Q: What does r2SCAN+U give for CaNi$_{3}$O$_{4}$ (Pm$\bar{3}$n, cubic)?
A: The volume of the conventional unit cell is 157.8 Å³ and the number of atoms in the cell is 16.